## PdH/4H-SiC(000-1) interface
r2SCAN with HSE06 band edges results
remark: this method failed its lab check
electron barrier: 0.80 eV
hole barrier: 2.34 eV

## AlVTe2O8 [P21/c]
r2SCAN+rVV10 results
energy above hull: 1 meV/atom
cohesive energy: 5.06 eV/atom
density: 5.04 g/cm³
formation energy with spin-orbit coupling: -2.010 eV/atom

## germanium (Ge) [Im-3m]
hybrid DFT (HSE06) results
density of states within about 0.2 eV of the Fermi level: 0.431 states/eV per atom
mean Fermi velocity: 18.20 10⁵ m/s

## Bi3Al2Cs3 [P21/m]
r2SCAN+rVV10 results
theoretical least direct gap with spin-orbit coupling: 0.47 eV